Simulation summary

## double perovskite Ba2LuRuO6
r²SCAN results
unit-cell volume (40 atoms): 568.0 Å³

## Al3GaO6 (R32, rhombohedral)
PET-MAD-S 1.6 (machine-learned potential) results
unit-cell volume (hexagonal axes): 528.1 Å³
number of formula units Z: 6

## Fr4HgP2 (R-3m, rhombohedral)
r²SCAN+rVV10 results
unit-cell volume (hexagonal axes, Z = 3): 958.4 Å³
volume per atom: 45.64 Å³

## CsScCl3 (P6_3/mmc, hexagonal)
GGA-PBE results
unit-cell volume (Z = 2): 305.1 Å³